First-principles data

With SCAN, we obtain for AlPd2La in P63/mmc a cell volume V (8 atoms) of 164.3 Å³.

Calculations on LiLaSi2O6 in C2/c with DFT-r2SCAN yield a conventional cell volume of 473.6 Å³, a number of formula units Z of 4 and a volume per atom of 11.84 Å³.

Calculations on ScVC2 in Pnma with DFT-r2SCAN yield a cell volume V (16 atoms) of 174.2 Å³.

Calculations on GeTaCSn in Pmm2 with DFT-r2SCAN yield a volume of the conventional unit cell (4 atoms) of 78.07 Å³.

Calculations on CdMg2BN3 in P63/mmc with DFT-PBEsol yield a volume of the unit cell of 191.1 Å³ and a number of formula units Z of 2.

Calculations on NaTa7W6Bi2 in P4/mmm with DFT-r2SCAN yield a cell volume of 301.3 Å³ and a number of atoms in the cell of 16.

Calculations on AlSb in F-43m with r2SCAN+D3(BJ) yield a volume of the conventional unit cell (Z = 4) of 231.6 Å³ and a volume per atom of 28.96 Å³.

With MACE-MPA-0 (machine-learned potential), we obtain for Pb2GeSSe2 in I4mm a cell volume of 335.4 Å³ and a number of formula units Z of 2.

Calculations on MgPb3S3Se in Amm2 with DFT-PBEsol yield a unit cell volume of 391.8 Å³ and a number of atoms in the cell of 16.

Calculations on cubic bismuth tetroxide with PET-MAD-S 1.6 (machine-learned potential) yield a cell volume V of 162.9 Å³ and a number of atoms in the cell of 12.

Calculations on ZnBe3Te4 in P-43m with SCAN0 yield a unit cell volume (8 atoms) of 189.1 Å³.

With DFT-r2SCAN, we obtain for IrWO6 in P4/mmm a unit cell volume (Z = 1) of 108.2 Å³.

Calculations on Ga2InSb3 in P3m1 with PET-OMat-S (machine-learned potential) yield a unit-cell volume of 386.9 Å³, a number of atoms in the cell of 12 and a volume per atom of 32.24 Å³.

With MACE-MPA-0 (machine-learned potential), we obtain for AlAu2Mg2 in C2/m a cell volume of 191.7 Å³ and a number of atoms in the cell of 10.

Calculations on Ru5PdTa2Si4 in I4/mmm with DFT-PBEsol yield a conventional cell volume (Z = 2) of 325.3 Å³.

With DFT-r2SCAN, we obtain for barium sulphide (BaS) in F-43m a volume of the conventional unit cell of 348.3 Å³ and a number of formula units Z of 4.

Calculations on SrNa2Se2 in P-3m1 with DFT-HSE06 yield a unit cell volume (Z = 1) of 138.9 Å³ and a volume per atom of 27.78 Å³.

Calculations on PdNiBaP4 in I-4m2 with DFT-PBEsol yield a unit-cell volume (Z = 2) of 255.5 Å³.

With r2SCAN+rVV10, we obtain for ZrMoV2N4 in P-6m2 a unit cell volume (Z = 1) of 78.72 Å³ and a volume per atom of 9.840 Å³.

With DFT-r2SCAN, we obtain for AlTlRb2F6 in Fm-3m a unit cell volume of 700.0 Å³ and a number of atoms in the cell of 40.

With EAM (force field), we obtain for FeCo3 in R-3m a unit-cell volume (hexagonal axes) of 134.6 Å³ and a number of atoms in the cell of 12.

With DFT-PBEsol, we obtain for InPb3O in Pm-3m a unit-cell volume of 123.9 Å³ and a number of atoms in the cell of 5.

With DFT-PBEsol, we obtain for MoWNbTa in I4/mmm a unit cell volume (16 atoms) of 262.3 Å³.

With DFT-PBEsol, we obtain for CsNbO3 in Amm2 (remark: doubtful: it relaxed to a cell whose proportions differ from the given one's by over 8%) a unit cell volume of 170.8 Å³ and a number of atoms in the cell of 10.